| Formula | Symmetry | Theory | Electron group velocity at the Fermi surface [10⁵ m/s] |
|---|---|---|---|
| Pd$_{3}$As | I$\bar{4}$ | r2SCAN | 3.26 |